Computed values

| formula | symmetry | case | functional | remark | result |
|---|---|---|---|---|---|
| tetragonal Mn5 W1 Zr4 | P4/mmm, #123 | with the lattice vectors of Ti4WMn5 | PBEsol+DMFT | - | electronic specific heat coefficient 34.79 mJ/(mol K²) |
| Cu4Au3Al2 | P-1 | - | r²SCAN | - | hull distance 25 meV per atom; E_coh 3.87 eV atom⁻¹; N(E_F) 0.29 per eV per atom; band-structure Sommerfeld coefficient γ_band 6.12 mJ/(mol K²); density 11.75 g/cc; energy of formation including the spin-orbit interaction -0.219 eV atom⁻¹ |
| tetragonal Ag1 Hf4 Pd1 | P4/mmm, #123 | - | r²SCAN | - | hull distance 2 meV per atom; E_coh 5.71 eV atom⁻¹; N(E_F) 0.60 per eV per atom; band-structure Sommerfeld coefficient γ_band 8.46 mJ/(mol K²); density 12.93 g/cc; energy of formation including the spin-orbit interaction -0.308 eV atom⁻¹ |
| SnO2–In2O3–Ga2O3 glass (83.7 mol% SnO2, 13.4 mol% In2O3, 2.9 mol% Ga2O3) | - | - | r2SCAN+rVV10 | a learned potential made the glass | vibrational entropy at 300 K 2.42 k_B per atom; zero-point vibrational energy (ZPVE) 67.4 meV per atom |